Task: estimate the r²SCAN result for a dilute Mn impurity in NiPd2Te2 (space group Ibam) (remark: it replaces Pd).
Answer: heat of solution at saturation 0.43 eV, change of volume 2.0 Å³ per solute atom and solute moment 3.9 μB

Task: estimate the r²SCAN result for a dilute Si solute in monoclinic Nb6C5 (space group C2/m) (remark: it replaces C).
Answer: heat of solution at saturation 3.11 eV and change of volume 10.0 Å³ per solute atom

Task: estimate the r²SCAN result for a dilute Ru impurity in C11b moly disilicide (remark: it replaces Mo).
Answer: heat of solution at saturation 0.95 eV and change of volume -2.1 Å³ per solute atom